DFT results

crystal; space group; system; theory; remark; result; lab value
HfSc2C2; R-3m; -; r2SCAN; -; "nearest-neighbour bond length d(Sc–C) 2.24 Å; nearest-neighbour bond length d(Hf–C) 2.35 Å"; -
Im-3m W(111) on P63/mmc Co(0001); -; -; r²SCAN+rVV10; -; "work of interfacial separation 4.35 J/m2; shortest distance across the interface 2.46 Å; work function difference (W minus Co) -0.764 eV"; -
CaBi2O6; P42/mnm; -; r2SCAN; -; "E above hull 55 meV atom⁻¹; crystal binding energy relative to isolated atoms 4.08 eV atom⁻¹; volumetric mass density 7.24 g cm⁻³; formation energy per atom including spin-orbit coupling -1.345 eV atom⁻¹"; -
AuRh5Y6; Cmmm; -; r2SCAN; -; "reflectance at a wavelength of 450 nm 36 %; reflectance at a wavelength of 550 nm 42 %; reflectance at a wavelength of 633 nm 56 %; reflectance at a wavelength of 650 nm 58 %"; -
Mg3Pt2Al; Fd-3m; -; r2SCAN; -; formation energy from the elements -0.85 eV atom⁻¹; -
silver zinc phosphate; P2_1/c; H interstitial; r²SCAN with HSE06 band edges; -; photoluminescence linewidth at 300 K for recombination of a valence-band hole with the defect in charge state -1 0.51 eV; -
Mo6YSe8; R-3; neutral Mo on the Se site (next to 4 Mo), supercell of 30 atoms; r²SCAN+rVV10; -; D(E) averaged from about 0.4 eV below to about 0.4 eV above E_F 0.110 states/eV per atom; -
Ru2RhSr6O12; C2/m; -; r2SCAN; -; "per-atom electron population of the occupied Rh(4d) states 7.1; band center ε_4d − E_F of occupied Rh states -3.38 eV; per-atom electron population of the occupied Ru(4d) states 5.8; band center ε_4d − E_F of occupied Ru states -4.63 eV; per-atom electron population of the occupied O(2p) states 5.1; band center ε_2p − E_F of occupied O states -3.78 eV"; -
non-crystalline AlSiON (18.7 at.% Al, 18.7 at.% Si, 57 at.% O and 5.6 at.% N); -; -; r²SCAN+rVV10; a learned potential made the glass; "gravimetric density 2.770 g cm⁻³; Young modulus 116 GPa; ⟨CN_cation⟩ 4.23; average nearest-neighbor bond length 1.734 Å; energy of formation ΔE_f -2.85 eV atom⁻¹"; -
ScSbTe3; R3m; -; HSE06; -; calculated E_g (direct) 0.85 eV; -
InGeS3; P-31m; conduction electrons; HSE06 + SOC; -; peak relaxation-time-normalized power factor at 900 K with S at least 100 μV K⁻¹ in absolute value 9.2 ×10¹⁰ W/(m K² s); -
Sn2Ca3SrO8; Pm; -; HSE06; -; bulk elastic modulus 127 GPa; -
Pt3Fe; Pmmm; -; r2SCAN; -; net magnetization 1.07 μB per atom; Pt3Fe (disordered, Fm-3m): saturation moment per atom = 1 μB (disordered by plastic deformation, 24.9 at.% Fe)
ZrLa3O; Pm-3m; -; r²SCAN+rVV10; metallic, and in good metals electrons carry most of the heat; "charge-carrier thermal conductivity LσT at 300 K calculated with r²SCAN 13 W/mK; ratio of bulk to shear moduli (K/G) 2.17; longitudinal sound velocity v_L 3.99 km/s; shear wave velocity 2.13 km/s; mean sound speed 2.38 km/s; Debye temperature T_D 239 K; minimum lattice thermal conductivity 0.52 W/mK"; -
RbPb2NpBr8; P2/m; -; r²SCAN+U; -; "Bader partial charge averaged over Rb sites 0.85 e; Bader partial charge averaged over Pb sites 1.25 e; Bader partial charge averaged over Np sites 2.01 e; Bader partial charge averaged over Br sites -0.67 e"; -
Cr2O3; R-3c; neutral O vacancy, O-rich; r²SCAN+U; -; change in net magnetic moment 0.0 Bohr magnetons; -
galena (lead sulphide); -; -; OFR2; -; calculated E_g (direct) 0.43 eV; smallest direct gap = 0.41 eV (rocksalt, 300 K, direct)
strontium hafnium oxide; R-3; -; r2SCAN; -; "Bader partial charge averaged over Sr sites 1.62 e; Bader partial charge averaged over Hf sites 2.66 e; Bader partial charge averaged over O sites -1.43 e"; -
AlHf3O; Cmcm; -; r2SCAN; -; "shear modulus 88 GPa; Young modulus 222 GPa"; -
HgMg4SeTe4; I-4; -; MACE-MPA-0 (machine-learned potential); -; lowest zone-centre optic mode frequency (negative when imaginary) 38.61 cm^-1; -
NiFeP; P-62m; -; r2SCAN; -; "principal component of the electric field gradient at the iron site 1.31 ×10²¹ V/m²; EFG asymmetry parameter η at the Fe site 0.92; principal component of the electric field gradient at the nickel site 2.34 ×10²¹ V/m²; EFG asymmetry parameter η at the Ni site 0.60; Ni NQCC (absolute value) 9.18 MHz; highest NQR transition frequency for Ni 4.86 MHz"; -
TiHfN; Pmn2_1; -; r2SCAN; -; bulk elastic modulus 202 GPa; -
NaSr3YP3O12F; P-3; -; r2SCAN; -; "effective mass of electrons in the (001) plane 0.53 m₀; electron m* (∥ c) 0.50 m₀"; -
C16H18NPS2; P-1; -; r²SCAN+rVV10 shifted to the HSE06 gap; -; "zero-frequency electronic refractive index 1.82; clamped-ion dielectric permittivity ε(∞) 3.32; refractive index at 589 nm 1.88; optical birefringence (λ → ∞) 0.186; refractive-index anisotropy at 589 nm 0.218; Abbe value 21"; -
Al2Mg3Ba; C2/m; -; r2SCAN; -; "elastic stiffness constant C11 53.2 GPa; elastic stiffness constant C12 26.0 GPa; elastic stiffness constant C13 31.3 GPa; elastic stiffness constant C22 65.9 GPa; elastic stiffness constant C23 22.3 GPa; elastic stiffness constant C33 56.6 GPa"; -
Mg2AgN; Cmcm; -; r2SCAN; -; "intraband plasma frequency 4.42 eV; square root of the mean-square Fermi velocity 7.53 ×10⁵ m/s; bulk resistivity × electron mean free path 20.9 ×10⁻¹⁶ Ω m²; lowest plasma frequency ω_p 1.34 eV; Drude plasma energy (maximum over directions) 6.16 eV; figure of merit ρλ along the optimal transport axis 11.5 ×10⁻¹⁶ Ω m²"; -
Al3CuP2Se2; P-4m2; -1% (001) biaxial strain; AM05; doubtful; "mean high-frequency relative permittivity 8.106; long-wavelength index of refraction (isotropic average) 2.847"; -
HfSc2N; P6_3/mmc; -; r2SCAN; -; "charge-current spin polarization P_j (majority spin positive) 0.00 %; lowest plasma frequency ω_p along any direction 1.75 eV; ω_p (maximum over directions) 2.33 eV; ρλ 22.3 10⁻¹⁶ Ω m²; product of bulk resistivity and mean free path along the most favourable axis 20.2 10⁻¹⁶ Ω m²; product of bulk resistivity and mean free path along the least favourable axis 28.0 10⁻¹⁶ Ω m²"; -
ZnGeTe2; P3m1; -; G0W0 with spin-orbit coupling; -; calculated band gap E_g 1.36 eV; -
NiFe3; P4/mmm; -; r2SCAN; -; "ħω_p (intraband, unscreened) 6.67 eV; smallest principal Drude plasma energy ħω_p 6.08 eV; ħω of the lowest plasmon 12.09 eV; plasmonic quality factor −ε_1/ε_2 at 633 nm 0.08; solar-weighted absorptance of an optically thick sample 36 %; VLT (10 nm film) 19 %"; -
SnRh3Ba2; R-3m; -; r2SCAN; -; "nearest-neighbour bond length d(Rh–Sn) 2.74 Å; nearest-neighbour bond length d(Ba–Rh) 3.10 Å"; -
BiYSr2O6; C2/m; -; LDA; -; mean atomic volume 14.5 A^3/atom; -